Simulation summary

Ga₂BaO₄ (Cmc2₁) by r²SCAN => mean Bader atomic volume of barium 24.6 Å3, mean Bader atomic volume of gallium 8.9 Å3, mean Bader atomic volume of oxygen 16.1 Å3
Ti5NbCo4 (P4/mmm) by r²SCAN => mean Bader atomic volume of titanium 10.4 Å3, mean Bader atomic volume of niobium 21.9 Å3, mean Bader atomic volume of cobalt 17.0 Å3
NpNiBaSe₃ (Cmcm) by r²SCAN+rVV10 => mean Bader atomic volume of barium 26.5 Å3, mean Bader atomic volume of nickel 14.5 Å3, mean Bader atomic volume of neptunium 20.6 Å3, mean Bader atomic volume of selenium 30.4 Å3
C₄H₈Br₂CuN₂O₄ (C2/c) by r²SCAN+rVV10 => mean Bader atomic volume of nitrogen 9.0 Å3, mean Bader atomic volume of hydrogen 3.3 Å3, mean Bader atomic volume of copper 11.3 Å3, mean Bader atomic volume of carbon 10.4 Å3, mean Bader atomic volume of oxygen 15.7 Å3, mean Bader atomic volume of bromine 35.6 Å3
Nb₂ZrGe₂ (P4/mbm) by r²SCAN => mean Bader atomic volume of zirconium 15.4 Å3, mean Bader atomic volume of niobium 17.0 Å3, mean Bader atomic volume of germanium 19.1 Å3
Nb₂TiO₇ (Cm) by r²SCAN => mean Bader atomic volume of titanium 7.2 Å3, mean Bader atomic volume of niobium 9.3 Å3, mean Bader atomic volume of oxygen 15.0 Å3
YCd4O(BO3)3 (Cm) by r²SCAN => mean Bader atomic volume of yttrium 12.7 Å3, mean Bader atomic volume of cadmium 14.3 Å3, mean Bader atomic volume of boron 1.6 Å3, mean Bader atomic volume of oxygen 14.0 Å3
WV₄ (R3̄m) by r²SCAN => mean Bader atomic volume of vanadium 11.9 Å3, mean Bader atomic volume of tungsten 21.3 Å3
elpasolite CrKRb₂F₆ by r²SCAN+U => mean Bader atomic volume of rubidium 26.4 Å3, mean Bader atomic volume of potassium 17.2 Å3, mean Bader atomic volume of chromium 7.4 Å3, mean Bader atomic volume of fluorine 15.6 Å3
CrB (Pnma) by r²SCAN => mean Bader atomic volume of chromium 8.8 Å3, mean Bader atomic volume of boron 8.1 Å3
C32H20CrF10O4P2 (P-1) by r²SCAN+rVV10 => mean Bader atomic volume of chromium 8.5 Å3, mean Bader atomic volume of hydrogen 6.4 Å3, mean Bader atomic volume of carbon 10.3 Å3, mean Bader atomic volume of phosphorus 10.9 Å3, mean Bader atomic volume of oxygen 18.7 Å3, mean Bader atomic volume of fluorine 14.9 Å3
V4W5Mo4 (C2/m) by r²SCAN => mean Bader atomic volume of vanadium 11.3 Å3, mean Bader atomic volume of tungsten 17.2 Å3, mean Bader atomic volume of molybdenum 16.0 Å3
AuPt₂Sr₂ (C2/c) by r²SCAN => mean Bader atomic volume of strontium 18.5 Å3, mean Bader atomic volume of platinum 26.9 Å3, mean Bader atomic volume of gold 27.8 Å3
ZnMg₁₆Sr₂ (R3m) by r²SCAN => mean Bader atomic volume of strontium 23.5 Å3, mean Bader atomic volume of magnesium 17.6 Å3, mean Bader atomic volume of zinc 37.0 Å3
Ir₂Ni₃Fe₂ (C2/m) by r²SCAN => mean Bader atomic volume of iron 9.8 Å3, mean Bader atomic volume of nickel 11.0 Å3, mean Bader atomic volume of iridium 16.3 Å3
TcTaS₄ (Pm) by r²SCAN+rVV10 => mean Bader atomic volume of tantalum 11.8 Å3, mean Bader atomic volume of technetium 13.3 Å3, mean Bader atomic volume of sulfur 21.2 Å3
PuBaLiBr₆ (P3̄1c) by r²SCAN+U => mean Bader atomic volume of lithium 4.1 Å3, mean Bader atomic volume of barium 29.5 Å3, mean Bader atomic volume of plutonium 21.6 Å3, mean Bader atomic volume of bromine 43.1 Å3
YNaP₂S₆ (P1̄) by r²SCAN => mean Bader atomic volume of sodium 10.3 Å3, mean Bader atomic volume of yttrium 14.8 Å3, mean Bader atomic volume of phosphorus 10.6 Å3, mean Bader atomic volume of sulfur 30.2 Å3
Rh2SnSi (Pmmn) by r²SCAN => mean Bader atomic volume of rhodium 18.2 Å3, mean Bader atomic volume of tin 19.0 Å3, mean Bader atomic volume of silicon 10.4 Å3
Au2BiSb (R-3m) by r²SCAN+rVV10 => mean Bader atomic volume of gold 24.4 Å3, mean Bader atomic volume of bismuth 24.6 Å3, mean Bader atomic volume of antimony 22.1 Å3
MnC12N4H8Se2Cl2 (P-1) by r²SCAN+rVV10 => mean Bader atomic volume of manganese 11.1 Å3, mean Bader atomic volume of carbon 10.1 Å3, mean Bader atomic volume of nitrogen 14.4 Å3, mean Bader atomic volume of hydrogen 6.5 Å3, mean Bader atomic volume of selenium 23.3 Å3, mean Bader atomic volume of chlorine 29.7 Å3
Al₃Pt₂La (P6/mmm) by r²SCAN => mean Bader atomic volume of lanthanum 21.3 Å3, mean Bader atomic volume of platinum 29.1 Å3, mean Bader atomic volume of aluminum 10.7 Å3
CrI2 (C2/m) by r²SCAN+U+rVV10 => mean Bader atomic volume of chromium 14.0 Å3, mean Bader atomic volume of iodine 43.5 Å3
C₁₀H₁₈CuN₂O₈ (P2₁/c) by r²SCAN+rVV10 => mean Bader atomic volume of nitrogen 11.5 Å3, mean Bader atomic volume of hydrogen 5.3 Å3, mean Bader atomic volume of copper 9.5 Å3, mean Bader atomic volume of carbon 8.2 Å3, mean Bader atomic volume of oxygen 15.9 Å3
Ga₂Ta₃N (P4₁32) by r²SCAN => mean Bader atomic volume of tantalum 14.8 Å3, mean Bader atomic volume of gallium 15.3 Å3, mean Bader atomic volume of nitrogen 9.9 Å3
GaNaGeTe₃ (Cmcm) by r²SCAN+rVV10 => mean Bader atomic volume of sodium 11.0 Å3, mean Bader atomic volume of gallium 16.9 Å3, mean Bader atomic volume of germanium 19.5 Å3, mean Bader atomic volume of tellurium 41.8 Å3
Al₃Pd₂Ca (Cmcm) by r²SCAN => mean Bader atomic volume of calcium 15.0 Å3, mean Bader atomic volume of palladium 28.5 Å3, mean Bader atomic volume of aluminum 12.9 Å3
FeAcTeO₆ (P3̄1c) by r²SCAN+U => mean Bader atomic volume of iron 7.7 Å3, mean Bader atomic volume of actinium 22.7 Å3, mean Bader atomic volume of tellurium 8.5 Å3, mean Bader atomic volume of oxygen 14.9 Å3
Ir₅CoTi₆ (Cmmm) by r²SCAN => mean Bader atomic volume of titanium 9.1 Å3, mean Bader atomic volume of cobalt 14.4 Å3, mean Bader atomic volume of iridium 21.4 Å3
RuMg₄ (I4/m) by r²SCAN => mean Bader atomic volume of magnesium 8.7 Å3, mean Bader atomic volume of ruthenium 58.8 Å3
Ag₅Na₃F₈ (R3̄m) by r²SCAN => mean Bader atomic volume of sodium 7.8 Å3, mean Bader atomic volume of silver 18.0 Å3, mean Bader atomic volume of fluorine 13.5 Å3
Tl4PaNp3O12 (R-3) by r²SCAN+U => mean Bader atomic volume of thallium 25.5 Å3, mean Bader atomic volume of protactinium 15.4 Å3, mean Bader atomic volume of neptunium 15.1 Å3, mean Bader atomic volume of oxygen 13.9 Å3